DFT results

Q: What does r²SCAN+SOC give for Al2 Br8 Sr1 [P2/c]?
A: The spin-splitting energy ΔE (VB) is 0.00 meV, the spin-splitting parameter α of the valence band is 0.00 eV Å, the spin-orbit-induced spin splitting in the conduction band is 0.00 meV and the spin-splitting parameter α of the conduction band is 0.00 eV Å.

Q: What does r²SCAN give for amorphous NiTa (atomic ratio Ni:Ta = 50:50) (remark: a learned potential made the glass; some cells are partly ordered; not converged)?
A: The Seebeck coefficient (300 K) is 0.8 uV/K.